DFT results

With r²SCAN+D3(BJ), we obtain for Mg<sub>2</sub>Ga<sub>2</sub>S<sub>2</sub>Se<sub>3</sub> in P-3m1 a calculated band gap of 1.22 eV. Calculations on Mg<sub>2</sub>Ag<sub>7</sub>InSb<sub>2</sub> in Cmmm with r2SCAN meta-GGA yield a calculated band gap of 0.00 eV. Calculations on NaRa<sub>2</sub>O<sub>6</sub>Cl in Fm-3m with DD-r²SCANH yield a calculated band gap of 3.87 eV. Calculations on Ti4GeSiC2 in P-6m2 with HSE06 hybrid DFT yield a calculated band gap of 0.00 eV. With r2SCAN meta-GGA, we obtain for In<sub>6</sub>P<sub>3</sub>SbAs<sub>2</sub> in C2/m a calculated band gap of 0.00 eV. Calculations on Ca2InCuP2 in P-6m2 with DFT (PBEsol) yield a calculated band gap of 0.00 eV. With HSE06 hybrid DFT, we obtain for the (001) facet of Y<sub>2</sub>Nb<sub>2</sub>C<sub>3</sub> in C2/m (10.9 Å film) a calculated band gap of 0.00 eV. With r2SCAN meta-GGA, we obtain for Ca<sub>5</sub>Al in Pnma a calculated band gap of 0.00 eV. With HISS, we obtain for LaHS<sub>2</sub> in P2<sub>1</sub>/m a calculated band gap of 3.75 eV. With r2SCAN meta-GGA, we obtain for Bi<sub>2</sub>SF<sub>4</sub> in P4<sub>2</sub>/mnm a calculated band gap of 2.01 eV. With HSE06 hybrid DFT, we obtain for Sc<sub>6</sub>Si<sub>10</sub>O<sub>29</sub> in P-1 a calculated band gap of 6.46 eV. With r2SCAN meta-GGA, we obtain for FeInZrSe3 in Cmcm a calculated band gap of 0.00 eV. Calculations on RbUO<sub>3</sub>Cl in P2<sub>1</sub>/m with HSE06 hybrid DFT yield a calculated band gap of 3.81 eV. With HSE06 hybrid DFT, we obtain for beta-Hg(IO<sub>3</sub>)<sub>2</sub> a calculated band gap of 4.29 eV. Calculations on MgCdSn<sub>2</sub>P<sub>2</sub>As<sub>2</sub> in P1 with HSE06 hybrid DFT yield a calculated band gap of 1.22 eV. Calculations on MgTiSb2F12 in P3 with DD-r²SCANH with spin-orbit coupling yield a calculated band gap of 7.39 eV.